Simulation summary

Formula	Symmetry	Case	Method	Remark	Result
Ta3NaN5	Cmcm, orthorhombic	positive charge carriers (holes)	HSE06 with spin–orbit coupling	-	Seebeck coefficient (1e+20 cm⁻³ doping, 300 K) 4 μV/K; Seebeck coefficient (1e+21 cm⁻³ doping, 300 K) 0 μV/K
Fe3Mg4Ca4H22	P-43m, cubic	positive charge carriers (holes)	r2SCAN with spin–orbit coupling	The holes are so heavy that they may hop rather than move in bands, which the calculation assumes	Seebeck coefficient (1e+18 cm⁻³ doping, 300 K) 820 μV/K; Seebeck coefficient (1e+19 cm⁻³ doping, 300 K) 622 μV/K; Seebeck coefficient (1e+20 cm⁻³ doping, 300 K) 423 μV/K; Seebeck coefficient (1e+21 cm⁻³ doping, 300 K) 225 μV/K
boron nitride (BN)	Fmm2, orthorhombic	electrons as charge carriers	HSE06 with spin–orbit coupling	-	Seebeck coefficient (1e+18 cm⁻³ doping, 300 K) -446 μV/K; Seebeck coefficient (1e+19 cm⁻³ doping, 300 K) -253 μV/K; Seebeck coefficient (1e+20 cm⁻³ doping, 300 K) -92 μV/K; Seebeck coefficient (1e+21 cm⁻³ doping, 300 K) -24 μV/K
ruthenium(III) bromide (RuBr3)	Pmmn, orthorhombic	positive charge carriers (holes)	r2SCAN with spin–orbit coupling	The undoped crystal's own electrons and holes change the coefficient by 10 μV/K or more up to 10²⁰ per cm³ at 300 K, up to 10²¹ at 600 K and up to 10²¹ at 900 K, and the second set's often at heavier doping and lower temperature too. Those values, of which some even have their sign reversed, hang on the gap, and on giving electrons and holes the same relaxation time. r2SCAN usually makes a gap too narrow. HSE06 gives these bands a gap of 1.11 eV; The holes are so heavy that they may hop rather than move in bands, which the calculation assumes	Seebeck coefficient (1e+18 cm⁻³ doping, 300 K) -180 μV/K; Seebeck coefficient (1e+19 cm⁻³ doping, 300 K) -112 μV/K; Seebeck coefficient (1e+20 cm⁻³ doping, 300 K) 270 μV/K; Seebeck coefficient (1e+21 cm⁻³ doping, 300 K) 172 μV/K
Cu2InAlTe4	I-42m	holes	HSE06 with spin–orbit coupling	-	Seebeck coefficient (1e+18 cm⁻³ doping, 300 K) 445 μV/K; Seebeck coefficient (1e+19 cm⁻³ doping, 300 K) 252 μV/K; Seebeck coefficient (1e+20 cm⁻³ doping, 300 K) 95 μV/K; Seebeck coefficient (1e+21 cm⁻³ doping, 300 K) 29 μV/K
SbSiTe3	R-3, rhombohedral	electrons as charge carriers	r2SCAN with spin–orbit coupling	The undoped crystal's own electrons and holes change the coefficient by 10 μV/K or more up to 10¹⁸ per cm³ at 600 K and up to 10¹⁹ at 900 K, and the second set's often at heavier doping and lower temperature too. Those values hang on the gap, and on giving electrons and holes the same relaxation time. r2SCAN usually makes a gap too narrow. HSE06 gives these bands a gap of 0.66 eV	Seebeck coefficient (1e+18 cm⁻³ doping, 300 K) -277 μV/K; Seebeck coefficient (1e+19 cm⁻³ doping, 300 K) -120 μV/K; Seebeck coefficient (1e+20 cm⁻³ doping, 300 K) -81 μV/K; Seebeck coefficient (1e+21 cm⁻³ doping, 300 K) -44 μV/K
AlCuSiSe4	I-4, tetragonal	electrons as charge carriers	HSE06 with spin–orbit coupling	-	Seebeck coefficient (1e+18 cm⁻³ doping, 300 K) -551 μV/K; Seebeck coefficient (1e+19 cm⁻³ doping, 300 K) -353 μV/K; Seebeck coefficient (1e+20 cm⁻³ doping, 300 K) -162 μV/K; Seebeck coefficient (1e+21 cm⁻³ doping, 300 K) -51 μV/K
KNaMg2Si4O10F2	C2/m	electrons	r2SCAN with spin–orbit coupling	-	Seebeck coefficient (1e+18 cm⁻³ doping, 300 K) -405 μV/K; Seebeck coefficient (1e+19 cm⁻³ doping, 300 K) -214 μV/K; Seebeck coefficient (1e+20 cm⁻³ doping, 300 K) -69 μV/K
delta-strontium metasilicate	-	electrons as charge carriers	r2SCAN with spin–orbit coupling	-	Seebeck coefficient (1e+18 cm⁻³ doping, 300 K) -400 μV/K; Seebeck coefficient (1e+19 cm⁻³ doping, 300 K) -210 μV/K; Seebeck coefficient (1e+20 cm⁻³ doping, 300 K) -67 μV/K
U3BaK4O12	Im-3m, cubic	electrons as charge carriers	r2SCAN with spin–orbit coupling	The undoped crystal's own electrons and holes change the coefficient by 10 μV/K or more up to 10¹⁸ per cm³ at 900 K, and the second set's often at heavier doping and lower temperature too. Those values hang on the gap, and on giving electrons and holes the same relaxation time. r2SCAN usually makes a gap too narrow; The electrons are so heavy that they may hop rather than move in bands, which the calculation assumes	Seebeck coefficient (1e+18 cm⁻³ doping, 300 K) -769 μV/K; Seebeck coefficient (1e+19 cm⁻³ doping, 300 K) -571 μV/K; Seebeck coefficient (1e+20 cm⁻³ doping, 300 K) -372 μV/K; Seebeck coefficient (1e+21 cm⁻³ doping, 300 K) -178 μV/K
γ0-lithium magnesium orthosilicate	-	electrons as charge carriers	HSE06 with spin–orbit coupling	-	Seebeck coefficient (1e+18 cm⁻³ doping, 300 K) -406 μV/K; Seebeck coefficient (1e+19 cm⁻³ doping, 300 K) -215 μV/K; Seebeck coefficient (1e+20 cm⁻³ doping, 300 K) -69 μV/K
cubic strontium stannate	Pm-3m, cubic	electrons as charge carriers	r2SCAN with spin–orbit coupling	-	Seebeck coefficient (1e+18 cm⁻³ doping, 300 K) -305 μV/K; Seebeck coefficient (1e+19 cm⁻³ doping, 300 K) -129 μV/K; Seebeck coefficient (1e+20 cm⁻³ doping, 300 K) -33 μV/K